Calculations on Ga₂SiO₅ in P1̄, triclinic (temperature: 600, mass of: Ga, mass: 52.0) with Boltzmann equation in PET-MAD, on a structure that the potential relaxed and DFT didn't, with Ga's mass set to 52 yield an off-diagonal share of the phonon thermal conductivity at 600 K (BTE, machine-learned force field, mass of one atomic species changed) of 25.58 %, a relative contribution of four-phonon processes to the scattering of heat-carrying modes at 600 K, from the Boltzmann transport equation with a machine-learned potential and one element's atomic mass modified of 8.6 %, a phonon mean free path at 50% cumulative lattice thermal conductivity at 600 K (BTE, machine-learning potential, one element's mass changed) of 17.6 nm, a lattice thermal conductivity along the a axis at 600 K from the Boltzmann transport equation using a machine learning interatomic potential, with the mass of one element altered of 4.26 W/(m·K), a κph,b (600 K, BTE with an ML potential, modified mass for one atomic species) of 3.88 W/(m·K) and a lattice thermal conductivity along the c axis at 600 K (BTE, machine-learning potential) with the atomic mass of one element changed of 3.98 W/(m·K).